Computed values

r2SCAN meta-GGA predicts that GaMnO8Pa2 (C2/m, No. 12) has a d_NN(Mn–O) of 1.89 Å, a d_NN(Ga–O) of 1.90 Å and a d_NN(Pa–O) of 2.07 Å.
r2SCAN+U gives SrCr2(P2O7)2 (P-1) an elastic tensor component C24 of 14.9 GPa, an elastic tensor component C25 of 19.9 GPa, an elastic tensor component C26 of -11.0 GPa, an elastic tensor component C34 of -11.5 GPa, an elastic tensor component C35 of -2.7 GPa and an elastic tensor component C36 of -20.5 GPa.
r2SCAN meta-GGA predicts that In5P3S3 (Cm) has a formation energy of -0.52 eV per atom.
GGA-PBEsol gives B3P2Sb (Imm2, No. 44) (at 6 GPa) a softest optical mode frequency at q = 0 (negative if unstable) of 168.4 cm⁻¹, a direction-averaged lattice contribution to the thermal conductivity at 300 K of 174.1 W/(m K) and a Tr(κ_L)/3 at 300 K with zero isotopic mass variance of 194.4 W/(m K).
HSE06 hybrid DFT gives BaCo2(AsO4)2 (P-1) a theoretical E_gap of 4.11 eV.
r2SCAN meta-GGA predicts that BaGeO6Pt (P312, No. 149) (at 600 K) has a median mean free path of heat-carrying phonons of 9.5 nm, a median speed of heat-carrying phonons of 2.3 km s⁻¹ and a median phonon scattering time for heat-carrying modes of 4.4 ps.
r2SCAN meta-GGA gives Ca2Rh2Zn3 (C2/m, No. 12) an ε″ (interband, 0.5 eV) of 100, an ε″ (interband, 0.75 eV) of 49, an ε″ (interband, 1 eV) of 24, an ε″ (interband, 1.25 eV) of 18, an ε″ (interband, 1.5 eV) of 16 and an ε″ (interband, 2 eV) of 12.
r2SCAN meta-GGA gives Co2PdTe4 (Fd-3m) a free-carrier plasma energy without interband screening of 2.67 eV, a lowest plasmon frequency of 4.55 eV, an energy width of the transparent range above the plasmon of 0.00 eV, an α_s (opaque sample) of 49 %, a daylight transmission at 10 nm thickness of 26 % and an average interband dielectric loss factor ε″ over the 800–2500 nm band of 25.
r2SCAN meta-GGA gives NaPr2(SO4)2F3 (C2/c) a root-mean-square displacement of sodium atoms along a at 298 K of 0.152 Å, a r.m.s. amplitude of vibration of sodium parallel to the b axis at 298 K of 0.117 Å, a r.m.s. amplitude of thermal vibration of Na along the c-axis at T = 298 K of 0.151 Å, a root-mean-square displacement of praseodymium atoms along a at 298 K of 0.071 Å, a r.m.s. amplitude of vibration of praseodymium parallel to the b axis at 298 K of 0.071 Å and a r.m.s. amplitude of thermal vibration of Pr along the c-axis at T = 298 K of 0.069 Å.
r2SCAN+rVV10 predicts that CeBr2Cl2 (P2/c) has a K_0 of 10 GPa.
r2SCAN meta-GGA predicts that BiCa6Si2 (Immm, No. 71) has a worst-axis resistivity scaling figure of merit ρ_0 × λ of 118 ×10⁻¹⁶ Ω m².
r2SCAN+rVV10 shifted to the HSE06 gap gives C17H15BF2N2O2 (P-1) a theoretical blueshift of the absorption onset from the bandgap of 0.00 eV, a lowest photon energy with direct absorption coefficient α_dir ≥ 10 μm⁻¹ of 2.56 eV and a direct absorption coefficient at 589 nm of 0.00 per μm.
r2SCAN meta-GGA gives O6RaTeTi (P-31c, No. 163) an energy above the convex hull of 0.0 meV per atom, a cohesive energy (E_coh) of 5.25 eV per atom, a crystal density of 5.84 g/cc and a formation enthalpy with spin-orbit coupling of -2.414 eV per atom.
r2SCAN meta-GGA predicts that Mg2Na2PSb (P4mm, No. 99) has an energy above the convex hull of 32 meV per atom, a cohesive energy (E_coh) of 2.60 eV per atom, a crystal density of 2.82 g/cc and a formation enthalpy with spin-orbit coupling of -0.684 eV per atom.
r2SCAN meta-GGA predicts that InLaNi (P-62m, No. 189) has a modulus of elasticity in shear of 26 GPa and a modulus of elasticity of 69 GPa.
r2SCAN meta-GGA gives blue gold (AuIn2) (-1.5% biaxial strain in the (110) plane) a N(E) within ~0.2 eV of E_F of 0.328 states/eV per atom, a ⟨v_F⟩ of 11.95 10⁵ m/s and a ⟨σ_∥⟩ (tension positive) of -1.199 GPa.